First-principles data

r2SCAN gives ZrTiAu2Ge4 (P4mm) a zirconium 4d occupation number per atom of 3.2, an occupied Zr 4d band center relative to the Fermi level of -2.40 eV, a titanium 3d occupation number per atom of 3.0, an occupied Ti 3d band center relative to the Fermi level of -1.69 eV, a gold 5d occupation number per atom of 9.6 and an occupied Au 5d band center relative to the Fermi level of -5.04 eV.
r2SCAN gives La3RuTl (No. 176) a thallium 6s occupation number per atom of 1.4, an occupied Tl 6s band center relative to the Fermi level of -6.33 eV, a thallium 6p occupation number per atom of 2.2 and an occupied Tl 6p band center relative to the Fermi level of -1.00 eV.
r2SCAN gives LaPtGaSi (No. 63) a lanthanum 5d occupation number per atom of 2.1, an occupied La 5d band center relative to the Fermi level of -2.44 eV, a lanthanum 4f occupation number per atom of 0.2, an occupied La 4f band center relative to the Fermi level of -1.92 eV, a platinum 5d occupation number per atom of 8.9 and an occupied Pt 5d band center relative to the Fermi level of -4.32 eV.
r2SCAN+U predicts that La3Cr2AmV2O12 (No. 3) has a lanthanum 5d occupation number per atom of 1.1, an occupied La 5d band centre relative to the VBM of -4.80 eV, a lanthanum 4f occupation number per atom of 0.2, an occupied La 4f band centre relative to the VBM of -3.55 eV, a chromium 3d occupation number per atom of 4.1 and an occupied Cr 3d band centre relative to the VBM of -3.35 eV.
r2SCAN predicts that La3Rh7Ir2 (No. 166) has an iridium 5d occupation number per atom of 7.9 and an occupied Ir 5d band center relative to the Fermi level of -2.72 eV.
r2SCAN gives YNiRh2Si2 (Imma) a silicon 3p occupation number per atom of 2.8 and an occupied Si 3p band center relative to the Fermi level of -4.52 eV.
r2SCAN gives Sm3GaO6 (No. 36) a samarium 5d occupation number per atom of 1.2, an occupied Sm 5d band centre relative to the VBM of -2.15 eV, a gallium 4s occupation number per atom of 0.6, an occupied Ga 4s band centre relative to the VBM of -5.36 eV, a gallium 4p occupation number per atom of 0.8 and an occupied Ga 4p band centre relative to the VBM of -2.89 eV.
r2SCAN+U gives Ga2NpCl6 (No. 136) a gallium 4s occupation number per atom of 1.9, an occupied Ga 4s band centre relative to the VBM of -2.81 eV, a gallium 4p occupation number per atom of 0.8, a neptunium 6d occupation number per atom of 2.1, a neptunium 5f occupation number per atom of 3.8 and an occupied Np 5f band centre relative to the VBM of -1.87 eV.
r2SCAN predicts that ZrMnGa (No. 74) has a gallium 4p occupation number per atom of 2.6 and an occupied Ga 4p band center relative to the Fermi level of -3.14 eV.
r2SCAN gives RhPtAgSn (No. 216) a tin 5s occupation number per atom of 1.4, an occupied Sn 5s band center relative to the Fermi level of -8.67 eV, a tin 5p occupation number per atom of 2.7 and an occupied Sn 5p band center relative to the Fermi level of -4.51 eV.
r2SCAN+U predicts that CeFe(PO4)2 (No. 147) has a phosphorus 3p occupation number per atom of 1.0, an occupied P 3p band centre relative to the VBM of -6.56 eV, an oxygen 2p occupation number per atom of 5.0 and an occupied O 2p band centre relative to the VBM of -4.33 eV.
r2SCAN predicts that MgHfPt2 (No. 225) has a hafnium 5d occupation number per atom of 3.1, an occupied Hf 5d band center relative to the Fermi level of -3.50 eV, a platinum 5d occupation number per atom of 9.1 and an occupied Pt 5d band center relative to the Fermi level of -3.88 eV.